{"formula": "TaN", "sg": "I41md", "case": "holes", "xc": "r2SCAN + spin-orbit coupling", "remark": "The undoped crystal's own electrons and holes change the coefficient by 10 μV/K or more up to 10¹⁸ per cm³ at 600 K and up to 10¹⁹ at 900 K, and the second set's often at heavier doping and lower temperature too. Those values hang on the gap, and on giving electrons and holes the same relaxation time. r2SCAN usually makes a gap too narrow. HSE06 gives these bands a gap of 0.75 eV", "maximum PF/τ at 300 K [×10¹⁰ W/(m K² s)]": 8.3, "maximum PF/τ at 600 K [×10¹⁰ W/(m K² s)]": 31, "maximum PF/τ at 900 K [×10¹⁰ W/(m K² s)]": 59}
{"formula": "CuGa₅S₈", "sg": "P4̄2m", "case": "positive charge carriers (holes)", "xc": "HSE06 + spin-orbit coupling", "maximum PF/τ at 300 K [×10¹⁰ W/(m K² s)]": 20, "maximum PF/τ at 600 K [×10¹⁰ W/(m K² s)]": 40, "maximum PF/τ at 900 K [×10¹⁰ W/(m K² s)]": 49}